First-principles data

With r2SCAN+rVV10 shifted to the HSE06 gap, we obtain for ordered AgTe₀.₅S₁.₅ (Cmc2₁, No. 36) a calculated optical absorption onset relative to E_g of 0.39 eV, a lowest photon energy with direct absorption coefficient α_dir ≥ 10 μm⁻¹ of 2.83 eV, a direct optical absorption coefficient α at λ = 589 nm of 0.00 per μm and an ideal solar cell efficiency for a 0.5 μm thick absorber with direct absorption only of 8.3 %.